Sr₂LaMg₉ (space group R3̄m); r²SCAN; imaginary part of the interband dielectric function at 0.5 eV: 105; imaginary part of the interband dielectric function at 0.75 eV: 57; imaginary part of the interband dielectric function at 1 eV: 41; imaginary part of the interband dielectric function at 1.25 eV: 25; imaginary part of the interband dielectric function at 1.5 eV: 16; imaginary part of the interband dielectric function at 2 eV: 10
YAuSnS3 (space group Cmcm); r²SCAN (remark: doubtful); effective mass of electrons: 0.45 m_0
Zr3Sb (space group I-4); Meep, on r2SCAN; extinction ratio of the wire-grid polariser at a wavelength of 365 nm: 24.9 dB; wire-grid transmission for the passed polarisation at 365 nm: 65 %
CaMgAuSi₂ (space group I4̄m2); r2SCAN+rVV10; mean atomic volume: 19.1 Å^3/atom
Mn2MoSe4 (space group P1); r²SCAN; stiffness matrix element C45: 0.1 GPa; stiffness matrix element C46: -0.2 GPa; stiffness matrix element C56: -0.2 GPa
SrMn(AsO₄)₂ (space group C2/m); r2SCAN+U; unsigned quadrupole coupling constant (QCC) of Mn: 26.0 MHz; max. NQR freq. (Mn): 7.70 MHz; electric field gradient Vzz at As: -7.34 ×10²¹ V/m²; ηQ(As): 0.05; unsigned quadrupole coupling constant (QCC) of As: 55.2 MHz; max. NQR freq. (As): 27.6 MHz
Th(BH₄)₃ (space group Fm3̄c); r²SCAN; 1s-projected electron count per H site in the occupied bands: 0.9; H 1s-band center vs. EF (occupied states): -7.27 eV
La₂IrPd₃As₄ (space group P4̄m2); r²SCAN; mean atomic volume: 19.5 Å^3/atom
interface of Ba₀.₅Ca₀.₅Zr₀.₇₅Ti₀.₂₅O₃ with La₀.₅Y₀.₅LuO₃, coherently strained to (001)-oriented PrScO₃; a dielectric-dependent hybrid+SOC; valence band discontinuity ΔEv (positive if higher in Ba₀.₅Ca₀.₅Zr₀.₇₅Ti₀.₂₅O₃): -0.602 eV; theoretical band gap Eg of Ba₀.₅Ca₀.₅Zr₀.₇₅Ti₀.₂₅O₃: 4.593 eV; theoretical band gap Eg of La₀.₅Y₀.₅LuO₃: 6.447 eV
Hf3Al3C (space group Fd-3m); r²SCAN; reflectance at a wavelength of 450 nm: 50 %; reflectance at a wavelength of 550 nm: 48 %; reflectance at a wavelength of 633 nm: 45 %; reflectance at a wavelength of 650 nm: 45 %
NiPd₃P₂ (space group Ibam); r²SCAN; unscreened Drude plasma energy: 4.05 eV; minimum unscreened ħω_p over polarizations: 3.44 eV; lowest plasmon energy ħω_pl: 17.79 eV; localised surface plasmon Q factor (−ε1/ε2) for 633 nm light: 0.10; solar absorptivity of the opaque material: 44 %; luminous transmittance of a 10 nm thick film: 38 %
W₂PtPd₃ (space group Pmm2); r²SCAN; lowest zone-center optical phonon frequency (negative if imaginary): 77.80 1/cm
Li4GeS4 (space group Pnma); HSE; theoretical Eg: 3.67 eV; vs experimental value: band gap 4.13 eV (orthorhombic)
RbZn(HSeO3)2Br (space group P2/c), holes; r2SCAN+SOC; maximum power factor divided by relaxation time at room temperature: 8.0 ×10¹⁰ W/(m K² s); maximum power factor divided by relaxation time at 600 K: 9.5 ×10¹⁰ W/(m K² s); maximum power factor divided by relaxation time at 900 K: 9.0 ×10¹⁰ W/(m K² s)
Cd₄Se₂STe (space group Cmmm); SevenNet-l3i5 (machine-learned potential); Voigt–Reuss–Hill shear modulus: 23.55 GPa; Hill Young's modulus EH: 62.39 GPa; polycrystalline Poisson's ratio ν (Hill average): 0.325; longitudinal sound velocity vl (polycrystalline): 3.710 km s⁻¹; polycrystalline shear wave velocity: 1.890 km s⁻¹; Debye temperature from elastic constants: 218.1 K
Si–C–H glass (10 at.% Si, 55 at.% C and 35 at.% H, 2.283 g/cc); r2SCAN+rVV10 (remark: a learned potential made the glass; the glass is under strong stress; this method failed its lab check; its conductivities tend to be low); Allen-Feldman thermal conductivity at 100 K: 0.386 W/m-K; Allen-Feldman thermal conductivity at 150 K: 0.613 W/m-K; Allen-Feldman thermal conductivity at 200 K: 0.798 W/m-K; Allen-Feldman thermal conductivity at 250 K: 0.944 W/m-K; Allen-Feldman thermal conductivity at 400 K: 1.22 W/m-K; Allen-Feldman thermal conductivity at 500 K: 1.33 W/m-K
W₂FeB₂ (space group Immm); r²SCAN; mean Bader basin volume V_Bader of W: 12.9 Å³; mean Bader basin volume V_Bader of Fe: 9.6 Å³; mean Bader basin volume V_Bader of B: 8.1 Å³
Ca₂MgZn₃Si₄ (space group P4̄m2); r²SCAN; volume-normalised absorption cross-section of a small spherical particle in water over 400–700 nm: 9.1 μm²/μm³; volume-normalised absorption cross-section of a small spherical particle in water over 700–1350 nm: 6.9 μm²/μm³
orthorhombic Tb₂TiO₅, at 300 K; r²SCAN; median heat-carrier MFP: 75 nm; median group speed of heat-conducting phonon modes: 3.0 km s⁻¹; median lifetime of heat-carrying phonons: 23 ps
RhPtSb (space group F-43m); r²SCAN; E_f: -0.30 eV atom⁻¹
B2 HfRu (space group Pm-3m); vdW-DF3-opt2; magnetic moment per atom: 0.00 Bohr magnetons per atom
CaMoO₃ (space group P2₁/c); r2SCAN+U; direction-averaged coefficient of linear thermal expansion (CLTE) at room temperature: 7.6 10⁻⁶/K; mean coefficient of linear thermal expansion from 300 to 1000 K: 8.9 10⁻⁶/K; full-QHA average linear expansion coefficient α at room temperature: 7.9 10⁻⁶/K; Grüneisen parameter γ at room temperature: 1.47; rate of pressure rise with temperature at constant volume at room temperature: 4.0 MPa/K; relative volume increase due to zero-point motion: 0.69 % of volume; vs experimental value: CaMoO3 (perovskite, Pnma): linear thermal expansion coefficient 11 10⁻⁶/K (300 to 1273 K, oxygen-deficient, in air, N2 or H2)
Al4N3P (space group Cm), +2.25% shear strain between [010] and [100]; HSE; lowest zone-center optical phonon frequency (negative if imaginary): 155.9 1/cm
amorphous Ti0.7Si0.3O2 on GaN; r2SCAN with hybrid band edges (remark: a learned potential made the glass; this method failed a lab check: barrier for electrons); conduction band discontinuity ΔEc (positive if higher in Ti₀.₇Si₀.₃O₂): 1.267 eV